Simulation summary

r2SCAN+rVV10 run on Ama2 Sr2GeSe4(100) on Pnma MoO3(100) finished: work of separation = 0.390 J/m², shortest distance across = 2.58 Å, interface dipole = -1.66 eV
r2SCAN+rVV10 run on RbDyS2(0001)/rhombohedral Al2O3(0001) stack finished: work of separation = 0.483 J/m², shortest distance across = 2.48 Å, interface dipole = -2.74 eV
r2SCAN+rVV10 run on Cr2AlC(0001)/cubic ZrO2(111) stack (remark: this method failed a lab check: work of separation) finished: work of separation = 2.20 J/m²
r2SCAN+rVV10 run on Mo(110)–Y2O3(110) interface (remark: this method failed a lab check: a work of adhesion's change between two substrates) finished: work of separation = 1.47 J/m², work of adhesion (at most twice the metal's surface energy) = 1.47 J/m², contact angle = 124 degrees